With DFT-r2SCAN, we obtain for O5PRh (C2/c, no. 15) an energy above the hull (EAH) of 91 meV per atom, a cohesive energy of 4.71 eV/atom, a density of states at the Fermi level of 0.28 per eV per atom, an unrenormalised electronic heat capacity coefficient of 4.69 mJ/(mol K²) and a ρ_calc of 4.31 g/cm3.